Simulation summary

YMgCu4 (F-43m); r2SCAN meta-GGA; interband ε2 (3 eV): 11; interband ε2 (5 eV): 6.0
TiMo$_{4}$S$_{8}$Se$_{2}$, $\mathrm{Re_{Mo}}$ (site 2 of 4) in a sheet, 1 in 8; HSEsol (remark: doubtful); work function: 5.6 eV
Zn2Al2S5 (P21); r2SCAN meta-GGA; rms displacement at 298 K (Zn, a): 0.109 Å; rms displacement at 298 K (Zn, b): 0.107 Å; rms displacement at 298 K (Zn, c): 0.108 Å; rms displacement at 298 K (Al, a): 0.093 Å; rms displacement at 298 K (Al, b): 0.094 Å; rms displacement at 298 K (Al, c): 0.092 Å
Rb$_{4}$KTlCd$_{2}$Ga$_{2}$Se$_{8}$ (#7); r2SCAN meta-GGA; lattice thermal conductivity in its best direction at 300 K by the Boltzmann equation in r2SCAN: 0.33 W/(m K)
Cs2NaTiCl6 (Fm-3m); DFT-LDA; magnetic moment: 0.1 μB/atom
CeZnGeH (#156); r2SCAN meta-GGA; field gradient Vzz (Zn): 3.37 ×10²¹ V/m²; field gradient's asymmetry (Zn): 0.00; quadrupole coupling size (Zn): 9.93 MHz; highest NQR line (Zn): 2.98 MHz; field gradient Vzz (Ge): -2.72 ×10²¹ V/m²; field gradient's asymmetry (Ge): 0.01
CrSn$_{4}$C$_{5}$ (#156); PET-OMat-S (machine-learned potential); volume: 15 Å³/atom
In$_{2}$Al$_{2}$PAs$_{3}$ (#35), -1.5% biaxial strain in the (001) plane; MACE-MPA-0 (machine-learned potential); volume: 25 Å³/atom
In$_{3}$Al$_{2}$AsSb$_{4}$ (#160), at 0.5 GPa; r2SCAN meta-GGA; lowest optical phonon at the zone centre (negative if imaginary): 28.93 cm⁻¹
V2SiC (P63/mmc); r2SCAN meta-GGA; mean Bader charge (V): 1.24 e; mean Bader charge (Si): -0.77 e; mean Bader charge (C): -1.71 e
NaNiCl₃ (R-3, #148); MACE-MPA-0 (machine-learned potential); shear modulus (Hill average): 14.66 GPa; Young's modulus (Hill average): 38.06 GPa; elastic constant C11: 58.16 GPa; elastic constant C12: 25.62 GPa; elastic constant C13: 16.71 GPa; elastic constant C33: 50.39 GPa
VN(100)/RbNdSe$_{2}$(0001); r2SCAN+rVV10 with HSE06 band edges (remark: this method failed a lab check: a barrier's change between two metals on one substrate; 4f levels left out); electron barrier: 2.43 eV; hole barrier: 0.08 eV
BaRhO$_{6}$I (#149); MACE-MPA-0+D3(BJ) (machine-learned potential) (remark: without LO-TO splitting); highest zone-center phonon: 593 cm-1
ZnPt2In (Pmm2), +1% biaxial strain in the (010) plane; MACE-MPA-0 (machine-learned potential); lowest optical phonon at the zone centre (negative if imaginary): 41.18 cm⁻¹
CuAg (#187); DFT-LDA; lowest optical phonon at the zone centre (negative if imaginary): 98.03 cm⁻¹
Pd$_{2}$As$_{2}$O$_{7}$ (#15); r2SCAN meta-GGA; shear modulus: 26.0 GPa; Young's modulus: 67.2 GPa; Poisson ratio: 0.29; density: 5.30 g/cm³; hydrostatic bulk modulus: 48.4 GPa; universal anisotropy index: 5.4
Al6P5As (Pmm2); PET-OMAD-S (machine-learned potential); lowest optical phonon at the zone centre (negative if imaginary): 75.99 cm⁻¹; mean lattice thermal conductivity at 300 K: 36.94 W/(m K); mean lattice thermal conductivity at 300 K with a single isotope of each element: 36.94 W/(m K)
Y2Pd6Ge (P-3m1); r2SCAN meta-GGA; field gradient Vzz (Y): 0.07 ×10²¹ V/m²; field gradient's asymmetry (Y): 0.00; field gradient Vzz (Pd): -9.05 ×10²¹ V/m²; field gradient's asymmetry (Pd): 0.34; quadrupole coupling size (Pd): 144 MHz; highest NQR line (Pd): 42.4 MHz
ZrMo2O8 (P-3m1); r2SCAN+rVV10; lowest optical vibration at Γ: 19 cm⁻¹; highest vibration at Γ, with the longitudinal shift: 1017 cm⁻¹; static permittivity across the layers: 6.43
MgS (R3m), electrons; r2SCAN+SOC; highest power factor over relaxation time (with a coefficient of at least 100 microvolt per K, 300 K): 2.0 ×10¹⁰ W/(m K² s); highest power factor over relaxation time (with a coefficient of at least 100 microvolt per K, 600 K): 4.7 ×10¹⁰ W/(m K² s); highest power factor over relaxation time (with a coefficient of at least 100 microvolt per K, 900 K): 21 ×10¹⁰ W/(m K² s)
Ba$_{3}$V$_{2}$O$_{3}$S$_{4}$ (#173); r2SCAN meta-GGA; thermal pressure at 300 K (a): 2.2 MPa/K; thermal pressure at 300 K (b): 2.2 MPa/K; thermal pressure at 300 K (c): 2.0 MPa/K
orthorhombic NdGaO$_{3}$; r2SCAN0 (remark: the highest polar mode's); TO phonon at Γ: 625 cm⁻¹
Y$_{4}$CuSe$_{3}$ (#65); r2SCAN meta-GGA; states at the Fermi level: 0.61 per eV per atom
Tl$_{2}$AgSbSe$_{4}$ (#5); r2SCAN+rVV10; energy above hull: 41 meV/atom; cohesive energy: 2.96 eV/atom; density: 6.77 g/cm³; formation energy with spin-orbit coupling: -0.235 eV/atom